Calculated properties

r²SCAN with HSE06 band edges predicts that Al2O3 with a NbTa metal gate (remark: a learned potential made the glass; doubtful) has a hole barrier height of 4.602 eV.